Simulation summary

Formula; Symmetry; Case; Theory; Remark; E_f [eV/atom]; observed
Mg2 Ni3 Pt3; Pmmm; -; mBEEF; doubtful: it includes the strain energy of another functional's geometry; -0.48; -
H3 K1 O8 S2; P21/c; -; DFT (r2SCAN); -; -1.44; -
Ba3 Ga2 Pd2; Immm; -; DFT (PBEsol); -; -0.52; -
Cr1 F6 Ni1; R-3; -; DFT (PBEsol); -; -2.17; -
Al2 Ca1 Zn3; P6/mmm; -; DFT (r2SCAN); -; -0.20; -
Co8 P8 Se3 Te5; P1; -; WC; doubtful: it includes the strain energy of another functional's geometry; -0.37; -
AuAg; Fd-3m; -; TM; doubtful: it includes the strain energy of another functional's geometry; -0.04; Ag0.5Au0.5 (alloy, Fm-3m): formation enthalpy = -0.95 kcal/mol (solid solution)
Al2 As1 Ga1 In1 N3; Pm; -; hybrid DFT (HSE06); doubtful: it includes the strain energy of another functional's geometry; -0.59; -
LiYbW2O8; P2/c; -; r2SCAN+rVV10, corrected for spin-orbit coupling; -; -2.69; -
ordered In0.25Ga0.75Se; Pnma; -; r2SCAN+rVV10; -; -0.65; -
SrZn2Ga; R-3m; -; DFT (PBEsol); -; -0.24; -
C2 Hf3 Sn1; P63/mmc; -; DFT (PBEsol); -; -0.96; -
Os1 Ru3 Si4; R3; -; DFT (r2SCAN); -; -0.59; -
CaYSeS; R3m; -; RPA@r2SCAN; -; -2.23; -
Sb1 Y2; P4/nmm; -; DFT (LDA); -; -0.91; -
Fe1 Ni1 Pt6; P4/mmm; -; DFT (r2SCAN); -; -0.20; -
Hg1 S2 Sn1; P-1; -; DFT (LDA); doubtful: it includes the strain energy of another functional's geometry; -0.31; -
Hf1 Mo1 Nb1; Imma; -; DFT (r2SCAN); -; -0.09; -
Co2Ni2GeSi; P4mm; -; DFT (PBEsol); -; -0.31; -
In1 Rh5 Si2 Sr2; P4/mbm; -; DFT (r2SCAN); -; -0.71; -
Mo3Au; Pm-3n; -; DFT (r2SCAN); -; 0.18; -
F6 In1 Na1 Sn1; P312; -; MS-B86bl; -; -2.29; -
GeO2; Ama2; -; DFT (r2SCAN); -; -1.74; GeO2 (phase not stated): formation enthalpy = -580 kJ/mol (298 K)
Na2Ga3Sb3; Pnma; -; r2SCAN+rVV10; -; -0.35; -
Y2RhTa3O6F12; P-3; -; r2SCAN+rVV10; -; -3.41; -
Ga1 Pt1 Sc1 Ti1; P4mm; -; DFT (PBEsol); -; -0.77; -
Cu3 Ni1; Pm-3m; -; SCAN+rVV10; -; 0.03; -
BeCu2SnS4; I-4; -; r2SCAN-L; -; -0.61; -
Mg0.75Zn0.25Se; P63mc; random alloy; r2SCAN+rVV10; -; -1.29; -
Ge2 Si4 W1 Zr2; C222; -; DFT (r2SCAN); -; -0.36; -
Co1 Hf3 Te2 Ti3; P-62m; -; DFT (r2SCAN); -; -0.43; -
Ho1 In1 Se2; R-3m; -; PET-OMat-S (machine-learned potential); -; -1.30; -